With DFT-r2SCAN, we obtain for Ca2ZnSn2 in C2/m an absorption cross section per unit volume of a small sphere in water from 400 to 700 nm of 11 μm²/μm³ and an absorption cross section per unit volume of a small sphere in water from 700 to 1350 nm of 3.8 μm²/μm³.
Calculations on the W2NiRu(010) surface in Pmmn (spin-unpolarized) with DFT-r2SCAN yield a surface energy of 2.80 J/m2.